Calculations on AlAs (110) with a Sc₃Si₅ overlayer with DFT (r2SCAN) yield an interfacial energy σ of 0.261 J/m².

Calculations on triclinic Ca₃N₂ [P1̄] with DFT (PBEsol) yield a magnetic moment of 0.00 μB per atom.

Calculations on orthorhombic Cs₂(NO₂)(NO₃) [Ima2] with r²SCAN shifted to the HSE06 gap yield a refractive index na at 589 nm of 1.60, an index of refraction for b-polarized light (589 nm) of 1.68 and a RI at 589 nm (along c) of 1.54.

With DFT (r2SCAN), we obtain for tetragonal LaAuIn₂ [I4/mmm] a computed energy band gap of 0.00 eV.

With r²SCAN with HSE06 band edges, we obtain for S vacancy in YCuS2 [Pnma] (site 4c at 0.3 0.25 0.26, in the growth that favours it most) (remark: further charges may be stable) a defect formation energy at mid-gap of 3.27 eV.

Calculations on C3H4KN3OS3 [P-1] with r²SCAN+rVV10 yield a shear modulus μ of 8.1 GPa, a modulus of elasticity in tension of 21.1 GPa, a Poisson's ratio ν of 0.31, a D_calc of 1.91 g/cm3, a hydrostatic bulk modulus of 16.6 GPa and an elastic anisotropy index Aᵁ of 4.1.

Calculations on rhombohedral In₂S₃ [R3̄] with r²SCAN shifted to the HSE06 gap yield a long-wavelength refractive index of 2.67, an ion-clamped dielectric constant of 7.15, an index of refraction n for 589 nm light of 2.99, a double refraction at long wavelengths of 0.002, a Δn at 589 nm of 0.063 and a lowest photon energy with direct absorption coefficient α_dir ≥ 1 μm⁻¹ of 1.91 eV. In experiments on In2S3 (β, I41/amd), the electronic permittivity is 6.5 (300 K, n-type). In experiments on In2S3 (γ, P-3m1), the refractive index is 3.06 (300 K, As-doped).

Calculations on the orthorhombic SrSc₂Pt₃(101) surface [Pnma] with DFT (r2SCAN) yield a WF of 3.22 eV.

Calculations on tetragonal Mn₂FeAl [P4/mmm] with DFT (PBEsol) yield a c12 of 62.45 GPa, a c13 of 164.2 GPa, a c33 of 210.9 GPa, a c44 of 180.4 GPa, a largest single-site spin moment (m_max) of 1.825 Bohr magnetons and a Poisson's ratio (Hill) of 0.276.

With DFT (r2SCAN), we obtain for tetragonal Ti₂Cu₂GeSiAs₂ [P4̄m2] a mean ε2 over 800–2500 nm (interband only, no Drude term) of 31.

With hybrid DFT (HSE06), we obtain for Be5Pd [F-43m] a computed energy band gap of 0.00 eV.

With DFT (r2SCAN), we obtain for orthorhombic Ag₅VS₄F₂ [Amm2] (remark: without LO-TO splitting) a top zone-centre optical mode of 450 cm-1.